Simulation summary

According to r2SCAN, triclinic aluminum rhodium tungsten oxide (Al₇RhW₁₂O₄₈) (P1, No. 1) has a compression modulus of 42 GPa.
According to r2SCAN+rVV10 with HSE06 band edges, a missing Se atom in triclinic PSSe₃Y (P1̄, No. 2) (atomic position 2i: 0.12, 0.53, 0.77) (remark: further charges may be stable) has a ZPL (e⁻ capture at q = +1) of 1.60 eV, a relaxation energy E_rel (electron capture, initial charge +1) of 0.65 eV, an average phonon energy ⟨ħω⟩ for electron trapping at a defect of charge +1 of 33 meV, a lower bound to the Huang-Rhys S factor for electron capture at a centre in charge state +1 of 19.5, a classical NMP barrier (e⁻ capture, initial charge state +1) of 0.34 eV and an emission maximum assuming radiative electron capture by a center of charge +1 of 0.95 eV.
According to r2SCAN, hexagonal delafossite CuO₂Sc has a min. optical phonon freq. at Γ (imag. as negative) of 52.25 cm⁻¹, a mean electronic dielectric constant ε∞ of 5.501, a long-wavelength index of refraction (isotropic average) of 2.345 and a birefringence (ne − no) of -0.188.
According to r2SCAN, tetragonal Ta-Fe-Ru compound Ta₄Fe₃Ru (P4/mmm, No. 123) has a NN Ta–Fe separation of 2.66 Å and a NN Ta–Ru separation of 2.70 Å.
At the r2SCAN + SOC level, holes in Cu2MgSe2 (R-3m) (remark: The undoped crystal's own electrons and holes change the coefficient by 10 μV/K or more up to 10¹⁸ per cm³ at 600 K and up to 10¹⁹ at 900 K, and the second set's often at heavier doping and lower temperature too. Those values, of which some even have their sign reversed, hang on the gap, and on giving electrons and holes the same relaxation time. r2SCAN usually makes a gap too narrow. HSE06 gives these bands a gap of 1.27 eV) shows a S (900 K, doping 1e+18 cm⁻³) of -61 μV K⁻¹, a S (900 K, doping 1e+19 cm⁻³) of 552 μV K⁻¹, a S (900 K, doping 1e+20 cm⁻³) of 398 μV K⁻¹ and a S (900 K, doping 1e+21 cm⁻³) of 209 μV K⁻¹.
At the PBEsol+DMFT level, tetragonal nickel tin antimonide (Ni₄SnSb) (P4mm, No. 99) (+3% [001]/[110] shear strain) shows a calculated energy gap of 0.00 eV.
According to r2SCAN+U, CrTiGeO6 (P42nm) has a distance to the convex hull of 49 meV per atom and a mass density of 5.08 g/cm³.
At the r2SCAN + SOC level, n-type carriers in normal spinel magnesium orthotitanate (remark: The electrons are so heavy that they may hop rather than move in bands, which the calculation assumes) shows a S (900 K, doping 1e+18 cm⁻³) of -942 μV K⁻¹, a S (900 K, doping 1e+19 cm⁻³) of -744 μV K⁻¹, a S (900 K, doping 1e+20 cm⁻³) of -546 μV K⁻¹ and a S (900 K, doping 1e+21 cm⁻³) of -347 μV K⁻¹.
According to HSE06, rhombohedral Ba₂OS (R3̄m, No. 166) has a calculated minimum direct band gap of 3.18 eV and a calculated electronic band gap Eg with SOC included of 3.00 eV.
At the r2SCAN+U+rVV10 level, monoclinic cesium copper nickel chloride (CsCuNiCl₆) (C2, No. 5) shows a μ0M of 0.092 T.
According to LDA, tetragonal Mg-Sc-Co compound Mg₂Sc₂Co (I4/mmm, No. 139) has a ΔHf of -0.20 eV atom⁻¹.
According to r2SCAN, tetragonal La-Au-Hg compound LaAu₂Hg₂ (I4/mmm, No. 139) has a ΔHf of -0.51 eV atom⁻¹.
At the r2SCAN level, rhombohedral Ni-Pd-Sn compound NiPd₂Sn₄ (R3̄m, No. 166) shows a plasma frequency ωp of 6.32 eV, a r.m.s. Fermi speed of 9.64 ×10⁵ m/s, a bulk resistivity × electron mean free path of 12.0 ×10⁻¹⁶ Ω m², a min. plasma freq. of 4.53 eV, a largest intraband plasma frequency of 7.05 eV and a product of resistivity and electron mean free path along the most favourable axis of 9.75 ×10⁻¹⁶ Ω m².
At the r2SCAN+DMFT at 600 K with U = 2.1 eV, J = 0.82 eV and a fixed double counting level, L10 FePd (P4/mmm) (u: 2.1, j: 0.82, double counting: fixed, bands: r2scan, kelvin: 600) shows a smaller of the magnetic-ion shares of the valence and conduction band edge states in DMFT, taken as 0 when no gap exists or a wide band sets it of 0.00 %.
At the HSE06 + SOC level, p-type carriers in tetragonal indium monosulfide (InS) (I4/mmm, No. 139) shows a S (900 K, doping 1e+18 cm⁻³) of 120 μV K⁻¹, a S (900 K, doping 1e+19 cm⁻³) of 383 μV K⁻¹, a S (900 K, doping 1e+20 cm⁻³) of 232 μV K⁻¹ and a S (900 K, doping 1e+21 cm⁻³) of 103 μV K⁻¹.
At the r2SCAN+rVV10 level, O1-NiO2 (P-3m1) shows a volume per atom of 9.6 Å3/atom.
At the HSE06 + SOC level, p-type carriers in cubic Ag₃Ge₃P₆Sn₂ (I4̄3m, No. 217) shows a S (300 K, doping 1e+18 cm⁻³) of 624 μV K⁻¹, a S (300 K, doping 1e+19 cm⁻³) of 425 μV K⁻¹, a S (300 K, doping 1e+20 cm⁻³) of 224 μV K⁻¹ and a S (300 K, doping 1e+21 cm⁻³) of 30 μV K⁻¹.
According to r2SCAN, Ti4CuInC2 (P-6m2) has an imaginary part of the interband dielectric function at 0.5 eV of 48, an imaginary part of the interband dielectric function at 0.75 eV of 42, an imaginary part of the interband dielectric function at 1 eV of 31, an imaginary part of the interband dielectric function at 1.25 eV of 23, an imaginary part of the interband dielectric function at 1.5 eV of 19 and an imaginary part of the interband dielectric function at 2 eV of 15.
At the HISS level, trigonal ordered In₀.₂₅Al₀.₇₅Bi (P3m1, No. 156) (using the InAl₃Sb₄ cell parameters) shows a calculated minimum vertical band gap of 0.634 eV.
According to r2SCAN, orthorhombic tungsten copper aluminum silicide (W₂CuAl₄Si) (Pmm2, No. 25) has a ΔHf of -0.12 eV atom⁻¹.
According to r2SCAN+rVV10, orthorhombic AgAu₂GeSe₄ (I222, No. 23) has a CIE 1976 lightness of 63, a redness (a*) of -6, a b* (CIELAB color) of -1 and a CIE 1976 a,b chroma of 6.
At the r2SCAN+U shifted to the HSE06 gap level, alluaudite-type Fe₃NaO₁₂P₃ shows a 589 nm refractive index along an indicatrix axis inclined at 7° to b of 1.52, an index of refraction at 589 nm for light polarized 12° from the c-axis of 1.64 and a refractive index n for 589 nm light polarised nearly normal to the b–c plane of 1.92.
According to r2SCAN+rVV10, Fr2GeAs2 (Ibam) has an As-site Vzz of -22.2 ×10²¹ V/m², an As-site field-gradient asymmetry parameter of 0.75, a size of the As NMR quadrupolar coupling CQ of 167 MHz and an As NQR frequency ν_NQR (highest line) of 91.2 MHz.
At the r2SCAN level, tetragonal bilayer strontium ruthenate (Sr₃Ru₂O₇) (I4/mmm, No. 139) (remark: has imaginary modes) shows a largest imaginary phonon frequency of -121 cm⁻¹.
According to revPBE, Tm2CdS4 (Fd-3m) has a ΔHf of -1.65 eV atom⁻¹.
At the r2SCAN+rVV10 level, orthorhombic potassium bromide (KBr₇) (Cmcm, No. 63) shows a nearest-neighbour spacing d(Br–Br) of 2.30 Å and a NN K–Br separation of 3.24 Å.
According to r2SCAN+D3(BJ), monoclinic mercurous sulfate (Hg₂SO₄) (P2/c, No. 13) has a mean nearest-neighbour (NN) distance of sulfur for a coordination number of 4 of 1.483 Å.
At the r2SCAN+rVV10 level, La4SiAsTe2 (P2/m) shows a shear modulus of elasticity of 35.8 GPa, an E of 90.0 GPa, a negative ratio of transverse to axial strain of 0.26, a mass density of 5.94 g/cm³, an inverse volume compressibility of 62.2 GPa and a universal anisotropic index of 1.4.
According to r2SCAN, orthorhombic tantalum cobalt phosphide (Ta₂CoP) (Amm2, No. 38) has a density of states at the Fermi level of 0.80 per eV per atom.
At the HSE06 level, tetragonal plutonium pentafluoride (PuF₅) (I4/m, No. 87) shows a calculated minimum direct band gap of 3.68 eV.
At the r2SCAN+rVV10 level, RaZnS2 (Cmcm) shows a distance to the convex hull of 15 meV per atom, an E_coh of 4.01 eV atom⁻¹, a mass density of 5.76 g/cm³ and a heat of formation with spin-orbit effects included of -1.635 eV atom⁻¹.
According to r2SCAN+rVV10, Ag2PoSe3 (C2/c) has a volume per atom of 23.2 Å3/atom.